r2SCAN+rVV10 run on BaYbMgAs2 in Cmc21 finished: cell volume V (20 atoms) = 546.4 Å³
r²SCAN run on LaAgNb2O7 in I-4m2 finished: cell volume V (22 atoms) = 324.3 Å³, volume per atom = 14.74 Å³
r²SCAN run on stannite Cu2CdSnTe4 finished: cell volume V = 484.2 Å³, number of formula units Z = 2, volume per atom = 30.26 Å³
HSE run on Pb3CdTe4 in Pmmm finished: cell volume V = 263.5 Å³, number of formula units Z = 1, volume per atom = 32.94 Å³
SCAN+rVV10 run on In3P2As in I-4m2 finished: cell volume V (12 atoms) = 314.4 Å³, volume per atom = 26.20 Å³
HSE run on TaIrCu4 in F-43m finished: cell volume V (24 atoms) = 304.1 Å³, volume per atom = 12.67 Å³
r²SCAN run on Ti3Pd3BeSi2 in P-62m finished: cell volume V (9 atoms) = 127.2 Å³
MACE-MPA-0 (machine-learned potential) run on LaLiOS in P4/nmm finished: cell volume V (Z = 2) = 140.9 Å³
vdW-DF-C09 run on gamma-GaSe in R3m finished: cell volume V (hexagonal axes) = 292.9 Å³, number of atoms in the cell = 12
r²SCAN run on Ag3ZnAl3 in R3m finished: cell volume V (hexagonal axes, 21 atoms) = 359.5 Å³, volume per atom = 17.12 Å³
r²SCAN run on V2CrRu3 in Cmmm finished: cell volume V (Z = 2) = 161.0 Å³, volume per atom = 13.42 Å³
MS-B86bl run on Ba2Fe2Rh2BiAs3 in C2 finished: cell volume V = 438.6 Å³, number of atoms in the cell = 20, volume per atom = 21.93 Å³
PBE+D3(BJ) run on AlB5N6 in P-6m2 finished: cell volume V (Z = 1) = 119.1 Å³
MACE-MPA-0+D3(BJ) (machine-learned potential) run on LiZrRhSi in F-43m finished: cell volume V = 227.2 Å³, number of atoms in the cell = 16
LDA run on zinc blende InSb finished: cell volume V (Z = 4) = 269.9 Å³
GGA-PBEsol run on ScAuSTe in Pmm2 finished: cell volume V = 88.66 Å³, number of atoms in the cell = 4, volume per atom = 22.17 Å³
CHGNet 0.3.0 (machine-learned potential) run on BaLaGaO4 in I4mm finished: cell volume V (Z = 2) = 203.9 Å³, volume per atom = 14.57 Å³
r2SCAN+rVV10 run on B-V2O5 in C2/c finished: cell volume V = 281.7 Å³, number of formula units Z = 4
r2SCAN+D3(BJ)-ATM run on Al6As5P in P31m finished: cell volume V = 266.8 Å³, number of atoms in the cell = 12
WC run on Ni4Sn3In in Cm finished: cell volume V (16 atoms) = 268.8 Å³
GGA-PBE run on NbGe3 in Pm-3n finished: cell volume V = 138.8 Å³, number of atoms in the cell = 8
rVV10 run on SnSiC2 in P-6m2 finished: cell volume V = 71.90 Å³, number of formula units Z = 1, volume per atom = 17.98 Å³
LDA run on LiGaGe in P6_3mc finished: cell volume V (Z = 2) = 99.18 Å³
r2SCAN+D3(BJ) run on α-BiI in C2/m finished: cell volume V (Z = 16) = 1302 Å³